DFT results

Task: estimate the r²SCAN result for Fe3Rh2Pt3 (Immm).
Answer: E above hull 39 meV/atom, cohesive energy (E<sub>coh</sub>) 5.48 eV per atom, DOS(E<sub>F</sub>) 0.65 per eV per atom, bare linear specific-heat coefficient γ<sub>b</sub> 12.32 mJ/(mol K²), mass per unit volume 14.2 g cm⁻³ and spin-orbit-corrected formation energy per atom -0.230 eV per atom

Task: estimate the r²SCAN result for monoclinic intermetallic V<sub>2</sub>Rh (C2/m, no. 12).
Answer: E above hull 87 meV/atom, cohesive energy (E<sub>coh</sub>) 5.23 eV per atom, DOS(E<sub>F</sub>) 0.81 per eV per atom, bare linear specific-heat coefficient γ<sub>b</sub> 5.73 mJ/(mol K²) and mass per unit volume 8.36 g cm⁻³

Q: What does r²SCAN give for hexagonal intermetallic Y<sub>3</sub>Mg<sub>3</sub>Ir<sub>2</sub>Ag (P-62m, no. 189)?
A: The E above hull is 12 meV/atom, the cohesive energy (E<sub>coh</sub>) is 4.40 eV per atom, the DOS(E<sub>F</sub>) is 0.64 per eV per atom, the bare linear specific-heat coefficient γ<sub>b</sub> is 13.50 mJ/(mol K²), the mass per unit volume is 7.22 g cm⁻³ and the spin-orbit-corrected formation energy per atom is -0.549 eV per atom.

Q: What does r²SCAN give for orthorhombic BaIrO<sub>3</sub> (barium iridium oxide) (Cmcm, no. 63)?
A: The E above hull is 76 meV/atom, the cohesive energy (E<sub>coh</sub>) is 5.29 eV per atom, the DOS(E<sub>F</sub>) is 0.31 per eV per atom, the bare linear specific-heat coefficient γ<sub>b</sub> is 3.70 mJ/(mol K²), the mass per unit volume is 9.29 g cm⁻³ and the spin-orbit-corrected formation energy per atom is -1.771 eV per atom.
Experimentally, BaIrO3 (3C) has a Sommerfeld coefficient of 6.85 mJ/(mol K²) (low-temperature specific heat). Experimentally, BaIrO3 (9R, C2/m) has a density of 8.84 g/cm³ (crystallographic density).

Q: What does r²SCAN give for Mg5Au4Al (P4/mmm)?
A: The E above hull is 78 meV/atom, the cohesive energy (E<sub>coh</sub>) is 3.06 eV per atom, the DOS(E<sub>F</sub>) is 0.30 per eV per atom, the bare linear specific-heat coefficient γ<sub>b</sub> is 7.1 mJ/(mol K²), the mass per unit volume is 8.76 g cm⁻³ and the spin-orbit-corrected formation energy per atom is -0.486 eV per atom.

Task: estimate the r²SCAN result for orthorhombic intermetallic Mg<sub>2</sub>VIr<sub>3</sub> (Cmmm, no. 65).
Answer: E above hull 0.0 meV/atom, cohesive energy (E<sub>coh</sub>) 5.44 eV per atom, DOS(E<sub>F</sub>) 0.23 per eV per atom, bare linear specific-heat coefficient γ<sub>b</sub> 3.18 mJ/(mol K²), mass per unit volume 13.08 g cm⁻³ and spin-orbit-corrected formation energy per atom -0.512 eV per atom

Q: What does r²SCAN give for tetragonal intermetallic La<sub>2</sub>YIr<sub>2</sub> (P4/mbm, no. 127)?
A: The E above hull is 95 meV/atom, the cohesive energy (E<sub>coh</sub>) is 5.93 eV per atom, the DOS(E<sub>F</sub>) is 0.91 per eV per atom, the bare linear specific-heat coefficient γ<sub>b</sub> is 10.65 mJ/(mol K²), the mass per unit volume is 9.91 g cm⁻³ and the spin-orbit-corrected formation energy per atom is -0.654 eV per atom.

Q: What does r2SCAN+rVV10 give for tetragonal Ba<sub>2</sub>PtBiN (barium platinum bismuth nitride) (P4/mmm, no. 123)?
A: The E above hull is 47 meV/atom, the cohesive energy (E<sub>coh</sub>) is 4.47 eV per atom, the DOS(E<sub>F</sub>) is 0.26 per eV per atom, the bare linear specific-heat coefficient γ<sub>b</sub> is 3.05 mJ/(mol K²), the mass per unit volume is 8.24 g cm⁻³ and the spin-orbit-corrected formation energy per atom is -0.882 eV per atom.

Q: What does r2SCAN+rVV10 give for monoclinic Ba<sub>4</sub>GeBr<sub>3</sub> (P2/c, no. 13)?
A: The E above hull is 0.0 meV/atom, the cohesive energy (E<sub>coh</sub>) is 3.87 eV per atom, the DOS(E<sub>F</sub>) is 0.35 per eV per atom, the bare linear specific-heat coefficient γ<sub>b</sub> is 6.64 mJ/(mol K²) and the mass per unit volume is 4.77 g cm⁻³.

Q: What does r²SCAN give for monoclinic intermetallic BaMg<sub>3</sub>Sn<sub>2</sub> (C2/m, no. 12)?
A: The E above hull is 16 meV/atom, the cohesive energy (E<sub>coh</sub>) is 2.75 eV per atom, the DOS(E<sub>F</sub>) is 0.24 per eV per atom, the bare linear specific-heat coefficient γ<sub>b</sub> is 3.36 mJ/(mol K²), the mass per unit volume is 4.29 g cm⁻³ and the spin-orbit-corrected formation energy per atom is -0.470 eV per atom.

Task: estimate the r²SCAN result for Ta3Al3C (Fd-3m).
Answer: E above hull 49 meV/atom, cohesive energy (E<sub>coh</sub>) 6.50 eV per atom, DOS(E<sub>F</sub>) 0.39 per eV per atom, bare linear specific-heat coefficient γ<sub>b</sub> 6.51 mJ/(mol K²), mass per unit volume 10.45 g cm⁻³ and spin-orbit-corrected formation energy per atom -0.463 eV per atom

Task: estimate the r²SCAN result for Nb2Ru3Al (P4/mmm).
Answer: E above hull 94 meV/atom, cohesive energy (E<sub>coh</sub>) 6.40 eV per atom, DOS(E<sub>F</sub>) 0.66 per eV per atom, bare linear specific-heat coefficient γ<sub>b</sub> 9.36 mJ/(mol K²) and mass per unit volume 9.54 g cm⁻³